compound & symmetry & functional & result & observed \\
\hline
YZr2Ni & P4mm & r²SCAN & energy above the convex hull 94 meV/atom; E$_{coh}$ 5.17 eV atom⁻¹; Fermi-level density of states 0.72 per eV per atom; unrenormalised electronic heat capacity coefficient 6.76 mJ/(mol K²); crystallographic density D$_x$ 6.29 g/cm^3 & - \\
Y$_8$SiAs$_4$S$_3$ & R$\bar{3}$m & r²SCAN & energy above the convex hull 11 meV/atom; E$_{coh}$ 5.53 eV atom⁻¹; Fermi-level density of states 0.22 per eV per atom; unrenormalised electronic heat capacity coefficient 8.2 mJ/(mol K²); crystallographic density D$_x$ 5.01 g/cm^3 & - \\
Rb$_3$Cu$_2$VCl$_9$ & P$\bar{3}$m1 & r2SCAN+U+rVV10 & energy above the convex hull 6 meV/atom; Fermi-level density of states 0.16 per eV per atom; unrenormalised electronic heat capacity coefficient 5.9 mJ/(mol K²); crystallographic density D$_x$ 3.57 g/cm^3 & - \\
CrFe$_4$Pd$_{15}$ & P4/mmm & r²SCAN & energy above the convex hull 10 meV/atom; E$_{coh}$ 4.33 eV atom⁻¹; Fermi-level density of states 0.65 per eV per atom; unrenormalised electronic heat capacity coefficient 30.6 mJ/(mol K²); crystallographic density D$_x$ 10.74 g/cm^3 & - \\
CuAg$_8$ & I4/mmm & r²SCAN & energy above the convex hull 30 meV/atom; E$_{coh}$ 2.95 eV atom⁻¹; Fermi-level density of states 0.25 per eV per atom; unrenormalised electronic heat capacity coefficient 5.40 mJ/(mol K²); crystallographic density D$_x$ 10.26 g/cm^3 & - \\
Pd$_2$InBi & P4/mmm & r²SCAN & energy above the convex hull 91 meV/atom; E$_{coh}$ 3.58 eV atom⁻¹; Fermi-level density of states 0.39 per eV per atom; unrenormalised electronic heat capacity coefficient 3.68 mJ/(mol K²); crystallographic density D$_x$ 11.41 g/cm^3; energy of formation including the spin-orbit interaction -0.322 eV atom⁻¹ & - \\
antiperovskite Mn$_3$IrN & Pm$\bar{3}$m & r²SCAN & energy above the convex hull 2 meV/atom; E$_{coh}$ 4.83 eV atom⁻¹; Fermi-level density of states 0.31 per eV per atom; unrenormalised electronic heat capacity coefficient 3.70 mJ/(mol K²); crystallographic density D$_x$ 10.15 g/cm^3; energy of formation including the spin-orbit interaction -0.502 eV atom⁻¹ & - \\
Hf$_3$Rh$_2$PdAl$_3$ & P$\bar{6}$2m & r²SCAN & energy above the convex hull 0.0 meV/atom; E$_{coh}$ 5.86 eV atom⁻¹; Fermi-level density of states 0.47 per eV per atom; unrenormalised electronic heat capacity coefficient 9.99 mJ/(mol K²); crystallographic density D$_x$ 10.1 g/cm^3; energy of formation including the spin-orbit interaction -0.877 eV atom⁻¹ & - \\
Y$_2$RhGe$_3$ & Pmm2 & r²SCAN & energy above the convex hull 80 meV/atom; E$_{coh}$ 5.06 eV atom⁻¹; Fermi-level density of states 0.45 per eV per atom; unrenormalised electronic heat capacity coefficient 6.30 mJ/(mol K²); crystallographic density D$_x$ 6.73 g/cm^3 & - \\
stannite-type Cu$_2$HgSnS$_4$ & - & r²SCAN & energy above the convex hull 6 meV/atom; E$_{coh}$ 3.30 eV atom⁻¹; Fermi-level density of states 0.003 per eV per atom; unrenormalised electronic heat capacity coefficient 0.064 mJ/(mol K²); crystallographic density D$_x$ 5.59 g/cm^3; energy of formation including the spin-orbit interaction -0.387 eV atom⁻¹ & density = 5.646 g/cm³ (stannite, 300 K, X-ray) \\
TiFeRh$_6$ & P4/mmm & r²SCAN & energy above the convex hull 17 meV/atom; E$_{coh}$ 5.64 eV atom⁻¹; Fermi-level density of states 0.75 per eV per atom; unrenormalised electronic heat capacity coefficient 14.24 mJ/(mol K²); crystallographic density D$_x$ 10.92 g/cm^3 & - \\
V$_6$MoRh & Cmmm & r²SCAN & energy above the convex hull 7 meV/atom; E$_{coh}$ 5.11 eV atom⁻¹; Fermi-level density of states 0.76 per eV per atom; unrenormalised electronic heat capacity coefficient 14.32 mJ/(mol K²); crystallographic density D$_x$ 7.77 g/cm^3 & - \\
Hf$_3$Cu$_4$Si$_2$ & P$\bar{6}$2m & r²SCAN & energy above the convex hull 0.0 meV/atom; E$_{coh}$ 5.42 eV atom⁻¹; Fermi-level density of states 0.33 per eV per atom; unrenormalised electronic heat capacity coefficient 7.02 mJ/(mol K²); crystallographic density D$_x$ 10.44 g/cm^3; energy of formation including the spin-orbit interaction -0.526 eV atom⁻¹ & - \\
PaTc$_2$Al & P4/mmm & r²SCAN & energy above the convex hull 11 meV/atom; E$_{coh}$ 6.04 eV atom⁻¹; Fermi-level density of states 0.82 per eV per atom; unrenormalised electronic heat capacity coefficient 7.76 mJ/(mol K²); crystallographic density D$_x$ 11.12 g/cm^3; energy of formation including the spin-orbit interaction -0.452 eV atom⁻¹ & - \\
BaPd$_2$InSn & P4/nmm & r²SCAN & energy above the convex hull 6 meV/atom; E$_{coh}$ 3.90 eV atom⁻¹; Fermi-level density of states 0.64 per eV per atom; unrenormalised electronic heat capacity coefficient 7.50 mJ/(mol K²); crystallographic density D$_x$ 7.87 g/cm^3; energy of formation including the spin-orbit interaction -0.721 eV atom⁻¹ & - \\
ordered In$_{0.5}$Al$_{0.5}$S & I4/mcm & r²SCAN & energy above the convex hull 0.0 meV/atom; E$_{coh}$ 3.98 eV atom⁻¹; Fermi-level density of states 0.015 per eV per atom; unrenormalised electronic heat capacity coefficient 0.08 mJ/(mol K²); crystallographic density D$_x$ 3.75 g/cm^3 & - \\